Computed values

Calculations on YSc5Pt6 (Cmmm) with r²SCAN yield a real relative permittivity (n² − k²) at 633 nm of -5.9 and an imaginary part of the dielectric function at 633 nm of 8.2.
With r²SCAN+U+rVV10, we obtain for Sr2Ag2O5 (Pna21) a magnetization M of 0.0 Bohr magnetons per atom.
Calculations on holes in Cu2CrS4 (I-42m) with HSE06 + SOC yield an absolute Seebeck coefficient S(T = 600 K) at doping level N = 1e+18 cm⁻³ of 666 μV/K, an absolute Seebeck coefficient S(T = 600 K) at doping level N = 1e+19 cm⁻³ of 468 μV/K, an absolute Seebeck coefficient S(T = 600 K) at doping level N = 1e+20 cm⁻³ of 272 μV/K and an absolute Seebeck coefficient S(T = 600 K) at doping level N = 1e+21 cm⁻³ of 103 μV/K.
With GGA-PBEsol, we obtain for Y8FeGa2 (C2/m) a density of states within about 0.4 eV of the Fermi energy of 0.976 states/eV per atom.
Calculations on Ca4Te3S (P4/mmm) with r²SCAN+rVV10 yield a calculated density of 4.00 g cm⁻³, an E_compound − E_competing phases of 61 meV/atom and a cohesive energy per atom of 4.44 eV atom⁻¹.
Calculations on ScSeCl (Pmmn) with HSE yield a theoretical band gap of 2.3 eV.
With r²SCAN+rVV10, we obtain for amorphous Al82Ti13Ta5 oxide (remark: a learned potential made the glass) a mass density (ρ) of 3.71 g cm⁻³.
Calculations on PuOBr2 (Immm) with r²SCAN+rVV10 yield a magnetic moment at the Pu site of 3.45 Bohr magnetons, a magnetic moment at the O site of -0.12 Bohr magnetons and a magnetic moment at the Br site of -0.04 Bohr magnetons.
Calculations on Be2SeTe (I-42d) (+2.25% biaxial strain in the (100) plane, other dimensions held) with GGA-PBEsol yield an E_strained − E_unstrained of 9.329 meV/atom and a mean in-plane normal stress in the tension-positive convention of 3.281 GPa.
With r²SCAN+rVV10, we obtain for MgGa2Te4 (R-3m) (for T = 300 K) a phonon thermal conductivity in the a direction inside one 100 nm grain of 4.2 W/m·K, a b-axis lattice thermal conductivity of a single 100 nm grain of 4.2 W/m·K and an intragranular κ_lat along the c axis (grain size 100 nm) of 0.52 W/m·K.
Calculations on In2Se5 (I4/m) (for T = 300 K) with r²SCAN+rVV10 yield a phonon thermal conductivity in the a direction inside one 100 nm grain of 1.4 W/m·K, a b-axis lattice thermal conductivity of a single 100 nm grain of 1.4 W/m·K and an intragranular κ_lat along the c axis (grain size 100 nm) of 1.9 W/m·K.
Calculations on P-3m1 MgCl2(0001) on Fd-3m Ge(111) with r²SCAN+rVV10 with HSE06 band edges yield a valence band discontinuity ΔE_v (positive if higher in MgCl2) of -4.34 eV and a conduction band discontinuity ΔE_c (positive if higher in MgCl2) of 1.99 eV.
Calculations on Cu vacancy in CuHg2InS4 (Pmn21) (in the growth that favours it most) with r²SCAN with HSE06 band edges yield a defect formation energy at mid-gap of 0.73 eV.
Calculations on Zr5Pb3Te (P63/mcm) with r²SCAN yield an interband contribution to ε_2 at 3 eV of 17 and an interband contribution to ε_2 at 5 eV of 11.
With r²SCAN, we obtain for Ag2Zn3Ga (P-1) an average QTAIM atomic volume of Ag of 17.6 Å^3, an average QTAIM atomic volume of Zn of 14.0 Å^3 and an average QTAIM atomic volume of Ga of 15.8 Å^3.
Calculations on Ti2GeO6 (Pbcn) with r²SCAN yield a rigidity modulus of 110 GPa and a Young's modulus of 286 GPa.
Calculations on Ca2PBr (R-3m) with r²SCAN+rVV10 yield an elastic constant C11 of 84.0 GPa, an elastic constant C12 of 23.3 GPa, an elastic constant C13 of 21.9 GPa, an elastic constant C33 of 61.5 GPa, an elastic constant C44 of 23.1 GPa and an elastic constant C14 of 1.5 GPa.
With GAM, we obtain for ScPdCoIn (F-43m) an elastic stiffness c12 of 75.31 GPa, an elastic stiffness c44 of 82.78 GPa, a maximum spin magnetic moment on a single atom of 1.306 Bohr magnetons, a polycrystalline Poisson's ratio ν (Hill average) of 0.249, a longitudinal sound velocity v_l (polycrystalline) of 4.829 km/s and a transverse wave speed c_T in a polycrystalline solid of 2.793 km/s.
Calculations on a-In2O3-SnO2-Ga2O3 (molar ratio 49.6:45:5.4) with r²SCAN+rVV10 (remark: a learned potential made the glass) yield a harmonic vibrational heat capacity per unit mass at 500 K of 0.429 J/(g K) and a harmonic vibrational heat capacity per unit mass at 600 K of 0.442 J/(g K).
With r²SCAN, we obtain for NiInGa4 (P21/m) a Ni-site V_zz of -1.38 ×10²¹ V/m², a (V_xx − V_yy)/V_zz at the Ni site of 0.53, an abs(C_Q) for Ni of 5.41 MHz, a highest pure quadrupole resonance frequency of nickel of 2.83 MHz, an In-site V_zz of -11.3 ×10²¹ V/m² and a (V_xx − V_yy)/V_zz at the In site of 0.95.
With HSE, we obtain for CaLaSi2 (Cmcm) a min. optical phonon freq. at Γ (imag. as negative) of 106.3 cm-1.
Calculations on La3Ga4 (Immm) with r²SCAN (remark: metallic, and in good metals electrons carry most of the heat) yield a B/G ratio of 1.64, a longitudinal sound velocity v_L of 4.02 km/s, a shear-wave speed c_s of 2.33 km/s, an average sound speed v_avg of 2.59 km/s, a Debye temperature T_D of 259 K and a κ_ph,min of 0.55 W/m·K.
With r²SCAN, we obtain for Ca3AgSn3 (C2/m) a product of resistivity and electron mean free path along the least favourable axis of 125 ×10⁻¹⁶ Ω m².
With r²SCAN, we obtain for BaLa2Te3 (P-3m1) a Drude plasma energy of 2.7 eV, a v_F,rms of 0.45 ×10⁶ m/s, an ω_log of 9.5 meV, an α²F(ω)/ω-weighted RMS phonon energy of 11 meV, an Eliashberg function moment 2∫ω α²F(ω) dω of 36 meV² and a phonon energy ħω where cumulative λ(ω) reaches λ/2 of 9.4 meV.